First-principles data

crystal  space group  functional  formation enthalpy [eV per atom]
Sr₈CuAg₂  Cm  DFT (r2SCAN)  0.0